## LiSi$_{2}$N$_{3}$ (Cmc2$_{1}$)
r2SCAN+rVV10 results
strain at the best simple match to Si(001): 13.9 %